r²SCAN+D3(BJ) run on LuHBr2 in P63/mmc finished: volume of the unit cell = 167.6 Å³, number of atoms in the cell = 8
AM05 run on Cu2MgSnS4 in P-3m1, No. 164 finished: volume of the unit cell (Z = 1) = 178.8 Å³
SOGGA run on SrAuAl3 in I4mm, No. 107 finished: volume of the unit cell = 208.6 Å³, number of formula units Z = 2
r²SCAN run on Sc3NO3 in P21/m finished: volume of the unit cell (14 atoms) = 160.7 Å³